MgCuGe in P4/nmm, tetragonal | DFT-r2SCAN | elastic tensor component C$_{11}$ 139 GPa | elastic tensor component C$_{12}$ 39.2 GPa | elastic tensor component C$_{13}$ 62.7 GPa | elastic tensor component C$_{33}$ 144 GPa | elastic tensor component C$_{44}$ 40.4 GPa | elastic tensor component C$_{66}$ 36.9 GPa
SrAgSi in I$\bar{4}$m2, tetragonal | DFT-r2SCAN | elastic tensor component C$_{11}$ 78.6 GPa | elastic tensor component C$_{12}$ 28.6 GPa | elastic tensor component C$_{13}$ 47.8 GPa | elastic tensor component C$_{33}$ 86.2 GPa | elastic tensor component C$_{44}$ 17.8 GPa | elastic tensor component C$_{66}$ 26.1 GPa
Pna21 BeSiN2(100) on Fm-3m Mg2Sn(111) | r2SCAN+rVV10 with HSE06 band edges | hole barrier from BeSiN$_2$ into Mg$_2$Sn -3.08 eV | electron barrier from Mg$_2$Sn into BeSiN$_2$ 3.38 eV
AgZnGaS$_3$ in Cm, monoclinic | DFT-r2SCAN | optical dielectric constant 6.04 | lowest zone-centre optical mode frequency 45 1/cm | highest Γ-point phonon frequency including LO–TO splitting 409 1/cm | average frequency of the IR-active modes 240 1/cm
CrRh$_5$Al$_4$ in P4/mmm, tetragonal | DFT-r2SCAN | worst-axis ρ$_{0λ}$ 42.3 ×10⁻¹⁶ Ω m²
Co$_2$Pt$_3$ in I4/mmm, tetragonal | DFT-r2SCAN | ε$_2$^inter(0.5 eV) 72 | ε$_2$^inter(0.75 eV) 53 | ε$_2$^inter(1 eV) 46 | ε$_2$^inter(1.25 eV) 38 | ε$_2$^inter(1.5 eV) 36 | ε$_2$^inter(2 eV) 25
Ir$_2$InSi$_2$ in I4/mmm, tetragonal | DFT-r2SCAN | volume-specific absorption cross-section σ$_{abs}$/V of a small sphere in H₂O (400–700 nm) 15 μm²/μm³ | volume-specific absorption cross-section σ$_{abs}$/V of a small sphere in H₂O (700–1350 nm) 6.9 μm²/μm³
InNbTeO$_5$(TeO$_3$) in Pca2$_1$, orthorhombic | DFT-r2SCAN | effective electron mass in the c direction 0.55 m0 | effective mass of electrons along the crystallographic a axis 0.96 m0
Sn$_{0.625}$Mn$_{0.375}$S in Pnma, orthorhombic, random-alloy phase | r2SCAN+rVV10 (remark: The cell didn't keep the structure that is given, since its atoms moved up to 1.2 Å from their sites and it was strained by 8%, so its values are those of a distorted form) | average magnitude of the local Mn spin moment (atomic spheres) 4.20 μ_B
SrCaTeSe in R3m, rhombohedral, Te vacancy, in the growth limit that most favours this defect | r2SCAN+rVV10 with HSE06 band edges (remark: further charges may be stable) | formation energy with the Fermi level at midgap -0.24 eV
IrRh$_2$Al$_3$ in P4/mmm, tetragonal | DFT (LDA) (remark: doubtful: it includes the strain energy of another functional's geometry) | formation energy from the elements -1.1 eV/atom
Cs$_2$HgMnBr$_6$ in Fm$\bar{3}$m, cubic | r2SCAN+U+rVV10 | magnetic moment 0.0 μ_B/atom
ScNi4Al in Cmmm | optB86b-vdW | D(E) averaged from about 0.2 eV below to about 0.2 eV above E$_F$ 0.583 states/eV per atom
Sr$_4$IrO$_6$ in R$\bar{3}$c, rhombohedral | DFT-r2SCAN | formation energy from the elements -2.5 eV/atom
scheelite-type SrMoO$_4$ | DFT-PBEsol | max. Γ phonon freq. (computed cell) 881.8 1/cm
EuTiCr$_3$As$_5$ in P6$_3$mc, hexagonal | DFT-r2SCAN | volumetric mass density 6.22 g/cm3 | energy above the convex hull of competing phases 145 meV/atom | cohesion energy 3.76 eV/atom | DOS at the Fermi level 0.43 per eV per atom